First-principles data

Calculations on Hf2ZrTaO3NS4 (space group P1) with r2SCAN yield a magnetic moment of 0.00 μB per formula unit. With r²SCAN+U, we obtain for In3VO6 (indium vanadium oxide) (space group Ia-3) a total magnetic moment per formula unit of 0.00 μB.